Formula, Symmetry, Method, Result
ZrNb, Pm-3m, DFT-r2SCAN, net magnetic moment per formula unit 0.00 μB
BaInSnH, P3m1, r2SCAN+rVV10, net magnetic moment 0.00 μB/formula unit